DFT results

La2Ag3Zn (Pmm2)
functional: r²SCAN
unscreened plasma energy of free electrons: 3.91 eV
least unscreened plasma energy over polarisations: 3.55 eV
lowest plasmon: 10.78 eV
plasmonic quality −ε1/ε2 at 633 nm: 1.2
sunlight absorbed by an opaque piece: 31 %
daylight through a 10 nm film: 42 %

Ni5InP (P4/mmm, #123), (101)-oriented surface, outermost layer half a layer of Ni, subsurface Ni and Ni
functional: r²SCAN
tensile surface stress averaged over directions: 0.3 N/m

Ti2CrH2 (I4/mmm, #139)
functional: GGA-PBEsol
density of states within about 0.2 eV of the Fermi level: 0.642 states/eV per atom
shear modulus (Hill average): 54.35 GPa
Young's modulus (Hill average): 146.9 GPa
elastic constant C11: 274.3 GPa
elastic constant C12: 96.07 GPa
elastic constant C13: 140.1 GPa

La2Sc2Sb2P (I4/mmm, #139)
functional: r2SCAN+rVV10
resistivity times mean free path along worst axis: 29.6 ×10⁻¹⁶ Ω m²

MgHfZn (P4/nmm, #129)
functional: r²SCAN
volume: 19.1 Å³ per atom

SrCaTe4 (P4/nbm)
functional: r2SCAN+rVV10
computed least direct gap with spin-orbit coupling: 1.32 eV

Zn5HgSe3Te3 (P3m1, #156), at 0.5 GPa
functional: HSE12
onset of strong absorption (10 per μm): 3.432 eV
reflectance at 589 nm: 22.70 %
refractive index at 589 nm: 2.806
extinction coefficient at 589 nm: 0.188
refractive index at 193 nm: 2.436
extinction coefficient at 193 nm: 2.004

CaN2Cl2 (C2/m, #12), +0.8% biaxial strain in the (001) plane
functional: HSE06+D3
lowest optical phonon at the zone centre (negative if imaginary): 32.40 cm⁻¹

amorphous Ga31Zn30Sn24In15 oxide
functional: r2SCAN with HSE06's shift
remark: a learned potential made the glass
refractive index at 633 nm: 2.003

ThScAu2InSn (P-4m2, #115)
functional: HSE
computed least direct gap: 0.38 eV

TlY(SO4)2 (P-3m1, #164)
functional: r²SCAN
mean Bader charge (Tl): 0.90 e
mean Bader charge (Y): 2.39 e
mean Bader charge (S): 4.13 e
mean Bader charge (O): -1.44 e

Cs2TlNiOF5 (I4mm)
functional: r2SCAN+U
electron effective mass: 0.65 electron masses

rhombohedral KHoS2(10-14)/2H delafossite AgAlO2(10-10) stack
functional: r2SCAN+rVV10
work of separation: 0.86 J/m²
shortest distance across: 2.27 Å
interface dipole: -0.62 eV

La4BiSe3 (Pm-3m, #221)
functional: r2SCAN+rVV10
least plasma energy over polarisations: 4.26 eV
ratio of the second-greatest to the greatest of the three principal plasma energies: 1
share of sunlight that a flat surface absorbs: 56 %
transmittance of daylight through a film 200 nm thick: 1 %
plasmonic quality −ε1/ε2 at 555 nm: 0.00
reflectance at 555 nm: 24 %

NaAgBrCl (P-6m2, #187)
functional: r2SCAN+rVV10 shifted to the HSE06 gap
refractive index at 589 nm (across c): 1.83
refractive index at 589 nm (along c): 1.79

TlCaBrCl2 (Cmcm, #63)
functional: HSE
computed band gap: 4.73 eV

VMoP (Pnma, #62)
functional: r²SCAN
quadrupole coupling size (Mo): 2.15 MHz
highest NQR line (Mo): 0.644 MHz
field gradient Vzz (P): 3.55 ×10²¹ V/m²
field gradient's asymmetry (P): 0.26

SiTeS (P21/c)
functional: r2SCAN+rVV10
gap slope with pressure: -156 meV/GPa
computed gap slope with log volume: 2.12 eV
computed least direct gap slope with log volume: 2.09 eV
hydrostatic bulk modulus: 13.6 GPa

rock-salt indium monotelluride
functional: revPBE
formation energy: -0.29 eV per atom
observed: InTe (I4/mcm): formation enthalpy = -17.2 kcal/mol (298 K)

Ca4CeTh3As8 (R-3m)
functional: r2SCAN+rVV10
energy above hull: 1 meV/atom
cohesive energy: 5.12 eV/atom
density: 6.13 g/cm³
formation energy with spin-orbit coupling: -1.578 eV/atom

C20H4F10O6 (P21/c, #14), v_H, site 4e at 0.15 0.67 0.42, in the growth that favours it most
functional: r2SCAN+rVV10 with HSE06 band edges
formation energy with Fermi level at valence band top (charge +1): -0.10 eV
formation energy with Fermi level at valence band top (charge 0): 0.70 eV
formation energy with Fermi level at valence band top (charge -1): 4.53 eV

BaCo2Sn4O11 (C2/c)
functional: r2SCAN+U
hole mass (along b): 1.4 m_e
hole mass (along a): 4.2 m_e

Hf5Te4 (I4/m, #87)
functional: r²SCAN
highest mode slope: 3.3 cm-1/GPa
highest mode Gruneisen parameter: 1.54
least Gruneisen parameter of modes from 50 cm-1: 0.4
bulk modulus: 83 GPa

Ba4Ti3O10 (Fmm2, #42)
functional: r²SCAN
remark: signs depend on the cell's orientation
electrons' part of the Pockels coefficient (r33): -2.22 pm/V
electrons' part of the Pockels coefficient (r51): -0.47 pm/V
electrons' part of the Pockels coefficient (r13): -0.45 pm/V
electrons' part of the Pockels coefficient (r42): -1.08 pm/V
electrons' part of the Pockels coefficient (r23): -1.02 pm/V